r²SCAN run on NaAcBe2H8 (P-3, trigonal) finished: Be–H nearest-neighbor distance = 1.41 angstrom, Na–H nearest-neighbor distance = 2.26 angstrom, Ac–H nearest-neighbor distance = 2.52 angstrom